Simulation summary

MACE-MPA-0 (machine-learned potential) predicts that Mn₂LuSb₂ (No. 164) has a formation energy of -0.18 eV/atom.
r²SCAN gives CdRbCl₃ (No. 194) a density of 3.465 g cm⁻³, an average nearest-neighbour interatomic distance of 2.828 angstrom, a lattice parameter along the a axis of 7.215 angstrom, a cell length c of 6.467 angstrom and an average distance from the Rb site to its 12 nearest neighbors of 3.728 angstrom.
r²SCAN gives WCaBa₂N₄ (No. 70) a computed direct band gap deformation potential ∂E_g,dir/∂ln V of -0.40 eV and a bulk modulus under hydrostatic loading of 83.3 GPa.
r2SCAN+rVV10 with HSE06 band edges gives hexagonal WSe₂(0001) with a cubic AlAs(110) overlayer a barrier height for holes going from AlAs to WSe₂ of -0.618 eV and a barrier height for electrons going from WSe₂ to AlAs of -0.0540 eV.
LDA predicts that a neutral calcium-on-antimony antisite (Ca_{Sb}) in Bi₂Ca₃Sb (No. 162) (periodic cell with 36 atoms) has a computed occupied-unoccupied gap of 0.000 eV.
r²SCAN predicts that AlLa₂ (No. 62) has a R(450 nm) of 63 %, a R(550 nm) of 63 %, a R(633 nm) of 62 % and a R(650 nm) of 62 %.
HSE gives PdK₂Cl₂F₄ (No. 139) a computed E_gap of 2.86 eV.
HSE predicts that SnIn₂CaO₆ (No. 146) (under 3 GPa pressure) has a computed E_gap of 3.52 eV.